DFT results

ScAg2Al (P63/mmc) was studied in r²SCAN, where its unscreened Drude plasma frequency ħω_p equals 4.32 eV, its minimum Drude plasma frequency over polarization directions equals 3.29 eV, its first (lowest) plasmon energy equals 11.97 eV, its percentage of solar radiation absorbed by an opaque slab equals 44 %, its visible light transmittance of a 10 nm film equals 27 % and its bandwidth of hyperbolic dispersion equals 0.00 eV.

KCrW2O8 (P-3m1) was studied in HSE06, where its calculated band gap E<sub>g</sub> equals 4.67 eV.

Mn<sub>2</sub>SnCl<sub>6</sub> (P-31m) was studied in r2SCAN+U+rVV10, where its net spin moment equals 0.00 μ_B/atom.

pyrochlore Nd<sub>2</sub>Pt<sub>2</sub>O<sub>7</sub> was studied in r²SCAN, where its closest Pt–O contact distance equals 2.04 Å and its closest Nd–O contact distance equals 2.26 Å.

Within r²SCAN, Ti<sub>3</sub>GaC (Pmmm) is found to have a 2p-projected electron count per C site in the occupied bands of 3.4 and a centre of gravity of the occupied C 2p states with respect to the Fermi energy of -3.83 eV.

Within a hydrogen-like model (on r2SCAN's band mass), Be at the Al position (Be<sub>Al</sub>) in Al<sub>8</sub>SbAs<sub>7</sub> (F-43m) (remark: a hydrogen-like estimate) is found to have a depth of the deepest CTL from the closest band edge of 0.08 eV and an acceptor transition level relative to the valence band maximum of 0.08 eV.

Within r²SCAN, C<sub>6</sub>H<sub>6</sub>F<sub>4</sub>N<sub>2</sub>O<sub>3</sub> (P2<sub>1</sub>) is found to have a r²SCAN energy gap without spin-orbit interaction of 3.46 eV.

Sc<sub>4</sub>Ni<sub>3</sub>Cu<sub>2</sub> (C2/m) was studied in r²SCAN, where its 3d-projected electron count per Sc site in the occupied bands equals 2.0, its centre of gravity of the occupied Sc 3d states with respect to the Fermi energy equals -2.02 eV, its 3d-projected electron count per Ni site in the occupied bands equals 8.9, its centre of gravity of the occupied Ni 3d states with respect to the Fermi energy equals -1.95 eV, its 3d-projected electron count per Cu site in the occupied bands equals 9.7 and its centre of gravity of the occupied Cu 3d states with respect to the Fermi energy equals -3.28 eV.

CsBaSb (P4/nmm) was studied in r²SCAN, where its mass per unit volume equals 4.07 g/cm^3, its energy above the lowest-energy combination of other phases equals 35 meV per atom and its cohesive energy equals 2.73 eV/atom.

Within r²SCAN, ScGa (Cmcm) is found to have a saturation magnetic polarisation J<sub>s</sub> of 0.055 T and a spin polarization P at the Fermi energy of 24 %.

a P6<sub>3</sub>/mmc Ti<sub>3</sub>SiC<sub>2</sub> (0001)/P-43m Cu<sub>3</sub>VS<sub>4</sub> (110) stack was studied in r2SCAN+rVV10 (remark: this method failed a lab check: work of separation), where its work of separation per unit area equals 3.10 J m⁻².

AgBi<sub>3</sub> (P-3m1) was studied in r2SCAN+rVV10, where its mass per unit volume equals 9.89 g/cm^3, its energy above the lowest-energy combination of other phases equals 19 meV per atom and its density of states at the Fermi level equals 0.17 per eV per atom.

RuIr<sub>2</sub> (I4/mmm) (on the lattice of RuPt2) was studied in rSCAN, where its mean density of states in a window of roughly ±0.2 eV centred on E<sub>F</sub> equals 0.887 states/eV per atom and its average electron speed at the Fermi level equals 6.233 10⁵ m/s.

DyPaMoO<sub>6</sub> (P4<sub>2</sub>nm) was studied in r²SCAN, where its magnitude of the Mo spin magnetic moment with spin-orbit coupling, excluding 4f moments equals 1.03 Bohr magnetons and its net spin magnetisation M<sub>spin</sub> of the non-4f electrons with SOC equals 1.99 μB per formula unit.

Within r²SCAN, Cd<sub>31</sub>WSe<sub>32</sub> (Pm-3m) (remark: the magnetic order is undecided) is found to have a maximum on-site magnetic moment of 1.88 Bohr magnetons, a saturation magnetic polarisation J<sub>s</sub> of 0.00 T, a magnitude of the spin polarisation P at the Fermi energy of 0.00 % and an energy of the lowest non-ferromagnetic order relative to the ferromagnetic state of -4 meV per magnetic atom.

Free carriers (electrons) in Zn<sub>4</sub>V<sub>2</sub>O<sub>9</sub> (P2<sub>1</sub>) was studied in r2SCAN + spin-orbit coupling, where its Seebeck coefficient (1e+18 cm⁻³ doping, 600 K) equals -703 μV K⁻¹, its Seebeck coefficient (1e+19 cm⁻³ doping, 600 K) equals -504 μV K⁻¹, its Seebeck coefficient (1e+20 cm⁻³ doping, 600 K) equals -305 μV K⁻¹ and its Seebeck coefficient (1e+21 cm⁻³ doping, 600 K) equals -99 μV K⁻¹.